Calculations on In1 Pd3 Sr2 [#166] with DFT (r2SCAN) yield a states at the Fermi level of 0.43 per eV per atom.
Calculations on B1 Co2 Ni4 [#127] with DFT (r2SCAN) yield an energy of formation of -0.08 eV per atom.
With HSE06+SOC, we obtain for CB electrons in B1 Ca2 Cl1 O3 [#14] a Seebeck coefficient at 900 K (doping 1e+18 per cm³) of -547 μV/K, a Seebeck coefficient at 900 K (doping 1e+19 per cm³) of -350 μV/K and a Seebeck coefficient at 900 K (doping 1e+20 per cm³) of -169 μV/K.
When ZrCl3 (P63/mcm) is measured, a = 6.36 Å (β-TiCl3 type, X-ray diffraction). Calculations on zirconium trichloride [#193] with B3LYP (remark: it relaxed far from the starting structure) yield a lattice constant a of 10.433 Å and a lattice constant c of 6.179 Å.
With PET-OMAD-S (machine-learned potential), we obtain for Cd4 O1 S3 [#8] a shear modulus (Hill average) of 15.73 GPa, a Young's modulus (Hill average) of 43.67 GPa, a highest zone-centre vibration of the computed cell of 384.8 cm⁻¹, a Poisson's ratio (Hill average) of 0.388, a longitudinal speed of sound in a polycrystal of 4.058 km/s and a transverse speed of sound in a polycrystal of 1.734 km/s.
With DFT (PBEsol), we obtain for Mg1 N2 Ti3 [#194] (remark: without LO-TO splitting) a top optical phonon of 599 cm⁻¹.
Calculations on Al1 As1 Se1 Zn1 [#160] with DFT (r2SCAN) yield a mean on site force constant (Zn) of 96 N/m, a mean on site force constant (Al) of 165 N/m, a mean on site force constant (As) of 181 N/m and a mean on site force constant (Se) of 137 N/m.
With DFT (PBEsol), we obtain for B2 Fe5 [#65] an electron phonon coupling lambda (carriers by spin, minority) of 0.44 and a transport electron phonon coupling (carriers by spin, minority) of 0.44.